Compound & Space group & Theory & Cell volume per atom [A^3/atom] \\
\hline
tetragonal ordered Mg0.6Hg0.4Se & #119 & PET-OMAD-S (machine-learned potential) & 27.2 \\
monoclinic VSbO4 & #15 & r2SCAN+D4 & 12.9 \\